Calculated properties

[PBE+D3(BJ)] Ga₃B₃N₅P (P3m1): cell volume V (12 atoms) = 116.0 Å³
[DFT-LDA] HfZr2Se6 (Immm): unit-cell volume (Z = 2) = 396.1 Å³
[r²SCAN+U] BaFeO₄ (I4₁/amd): conventional cell volume = 419.0 Å³, number of formula units Z = 4, volume per atom = 17.46 Å³
[r²SCAN+rVV10] Sr₂BiF (P4/mmm): unit cell volume = 120.3 Å³, number of atoms in the cell = 4
[r²SCAN] Cu₂ZnO₃ (P-3m1): unit cell volume = 56.59 Å³, number of formula units Z = 1, volume per atom = 9.432 Å³
[mBEEF] La7Al (Fm-3m): unit-cell volume = 1029 Å³, number of formula units Z = 4, volume per atom = 32.16 Å³
[DFT-LDA] MoSeTe (R3m): unit cell volume (hexagonal axes) = 193.3 Å³, number of formula units Z = 3
[r²SCAN] Cd₂TiNbO₆ (R-3): unit cell volume (hexagonal axes, Z = 6) = 887.4 Å³, volume per atom = 14.79 Å³
[r²SCAN+U+rVV10] Cs2KCu2Cl6 (C2/m): conventional cell volume (22 atoms) = 684.0 Å³, volume per atom = 31.09 Å³
[GGA-PBEsol] PrCr₂Si₂C (P4/mmm): cell volume = 83.76 Å³, number of formula units Z = 1
[DFT-LDA] NaIn₂GaI₄ (P2/m): cell volume V (Z = 1) = 273.6 Å³
[HSE] ordered Mg₀.₅Cd₀.₅S (P4/mmm): volume of the conventional unit cell = 76.34 Å³, number of atoms in the cell = 4
[PET-OMAD-S (machine-learned potential)] HfZrIn (Ima2): unit-cell volume (Z = 4) = 264.7 Å³
[r²SCAN] Hf₂TaWCr₈ (P-4m2): unit-cell volume (12 atoms) = 166.9 Å³
[r²SCAN] CdZn₆Te₇ (R3m): volume of the unit cell (hexagonal axes, Z = 3) = 1238 Å³
[r²SCAN] TiNbSbO₆ (P-1): volume of the unit cell (Z = 2) = 222.1 Å³